DFT results

| compound | symmetry | system | method | mean electron effective mass [m_e] |
|---|---|---|---|---|
| Mg₄SSe₂Te | Pmm2, no. 25 | at 2 GPa | GGA-PBEsol | 0.21 |
| Ag₅CoF₈ | I-4, no. 82 | - | r²SCAN+U | 13.00 |
| Ag₂LaSe₆Sr₂Y | Cm, no. 8 | - | GGA-PBEsol | 0.40 |
| P₂S₃Se₃Sn | R3, no. 146 | - | r²SCAN+rVV10 | 0.35 |
| K3CeY2S6 | C2/m | - | r²SCAN+rVV10 | 0.76 |
| AsCaPd | Pnma, no. 62 | - | r²SCAN | 0.52 |
| Bi₂Hf₂NiRu | I-42d, no. 122 | - | mBJ | 0.58 |
| CsLi₃Np₂S₆ | C2/m, no. 12 | - | r²SCAN+rVV10 | 11.00 |